Computed values

Within r2SCAN+rVV10, C2 K1 Li2 Na1 O6 (space group P-3, No. 147) is found to have a ΔE_f of -1.96 eV/atom.